Simulation summary

- Zr4Ga3Ge [Pmm2], (001) surface, sites: 1: RPA, on RPBE's structures adsorption energy of H in the RPA -0.44 eV